Computed values

Q: What does r²SCAN give for ordered Mg0.5Cd0.25Zn0.25O (Cm) (biaxially strained by +0.5% in the (001) plane) (remark: without LO-TO splitting)?
A: The ω_max(Γ) is 566 cm^-1.

Q: What does a dielectric-dependent hybrid + SOC give for a β-Ga1.5Al0.5O3/β-Ga0.75Al1.25O3 heterostructure, coherently strained to (010)-oriented β-AlGaO3 (remark: this method failed a lab check: barrier for holes)?
A: The band offset VBM(β-Ga1.5Al0.5O3) − VBM(β-Ga0.75Al1.25O3) is 0.141 eV.